Calculated properties

PbTi4 in I4/m, #87, (100) slab
functional: DFT-r2SCAN
surface energy: 1.58 J/m2

Cr2Ta5C5 in I4/mmm, #139, (001) slab, NM calculation
functional: DFT-r2SCAN
surface energy: 1.69 J/m2

NiMoTi2 in P4/mmm, #123, (110) slab, 4.4 Å thin film
functional: DFT-HSE06
remark: doubtful: it includes the strain energy of another functional's geometry
surface energy: 2.23 J/m2

SbAs3Te6 in P21/m, #11, (10-3) slab
functional: r²SCAN+rVV10
surface energy: 0.21 J/m2

Sn2PtO6 in P42/mnm, #136, (111) slab
functional: r²SCAN+rVV10
remark: may be polar
surface energy: 2.00 J/m2

wurtz-stannite CdCu2SiSe4, (010) slab, terminated by 2 Se, with 2 Cu beneath
functional: DFT-r2SCAN
surface energy: 0.19 J/m2

Sn2TlBr5 in P21/c, #14, (10-1) slab
functional: r²SCAN+rVV10
remark: perhaps lowered by a distortion
surface energy: 0.28 J/m2

GaLuCs2O4 in P1, #1, (11-1) slab
functional: DFT-r2SCAN
surface energy: 0.75 J/m2

trirutile magnesium tantalate, (100) slab
functional: DFT-r2SCAN
surface energy: 1.29 J/m2

MoCo in P21/m, (013) surface
functional: DFT-r2SCAN
surface energy: 2.75 J/m2

AlFeV6 in Pm-3, #200, (110) slab
functional: DFT-r2SCAN
surface energy: 2.82 J/m2

HfTa2Ir2CuInSn2 in Imm2, (010) surface
functional: DFT-r2SCAN
surface energy: 1.99 J/m2